Q: What does r2SCAN meta-GGA give for Y4RuPd3 (P4/mmm)?
A: The energy width ΔE of the hyperbolic window is 0.00 eV and the mean imaginary dielectric constant ε₂ due to interband transitions at wavelengths of 800 to 2500 nm is 30.

Q: What does r2SCAN meta-GGA give for TaVAl2 (P4/mmm)?
A: The energy width ΔE of the hyperbolic window is 0.00 eV and the mean imaginary dielectric constant ε₂ due to interband transitions at wavelengths of 800 to 2500 nm is 51.

Task: estimate the r2SCAN meta-GGA result for Ti2PtIn (P4/mmm).
Answer: energy width ΔE of the hyperbolic window 0.00 eV and mean imaginary dielectric constant ε₂ due to interband transitions at wavelengths of 800 to 2500 nm 32

Task: estimate the r2SCAN meta-GGA result for Mg7Pt4Sr3 (C2/m).
Answer: energy width ΔE of the hyperbolic window 0.00 eV and mean imaginary dielectric constant ε₂ due to interband transitions at wavelengths of 800 to 2500 nm 40

Task: estimate the r2SCAN meta-GGA result for AlGa2Zn (P4/mmm).
Answer: energy width ΔE of the hyperbolic window 0.00 eV and mean imaginary dielectric constant ε₂ due to interband transitions at wavelengths of 800 to 2500 nm 65

Q: What does r2SCAN meta-GGA give for KLi6RhO6 (R-3m)?
A: The energy width ΔE of the hyperbolic window is 0.08 eV and the mean imaginary dielectric constant ε₂ due to interband transitions at wavelengths of 800 to 2500 nm is 0.53.

Task: estimate the r2SCAN meta-GGA result for P2RhTi6 (P-62m).
Answer: energy width ΔE of the hyperbolic window 0.00 eV and mean imaginary dielectric constant ε₂ due to interband transitions at wavelengths of 800 to 2500 nm 42

Task: estimate the r2SCAN meta-GGA result for Ga6In5Sn (C2/m).
Answer: energy width ΔE of the hyperbolic window 0.00 eV and mean imaginary dielectric constant ε₂ due to interband transitions at wavelengths of 800 to 2500 nm 60

Q: What does r2SCAN meta-GGA give for Al3CuSc3Sn2 (P-62m)?
A: The energy width ΔE of the hyperbolic window is 0.00 eV and the mean imaginary dielectric constant ε₂ due to interband transitions at wavelengths of 800 to 2500 nm is 23.

Q: What does r2SCAN meta-GGA give for B2CaNRh2 (I4/mmm)?
A: The energy width ΔE of the hyperbolic window is 0.24 eV and the mean imaginary dielectric constant ε₂ due to interband transitions at wavelengths of 800 to 2500 nm is 12.

Task: estimate the r2SCAN meta-GGA result for BaNi2As2 (C2/c).
Answer: energy width ΔE of the hyperbolic window 0.00 eV and mean imaginary dielectric constant ε₂ due to interband transitions at wavelengths of 800 to 2500 nm 29

Q: What does r2SCAN+rVV10 give for GeNbS3 (Pnma)?
A: The energy width ΔE of the hyperbolic window is 0.38 eV and the mean imaginary dielectric constant ε₂ due to interband transitions at wavelengths of 800 to 2500 nm is 9.2.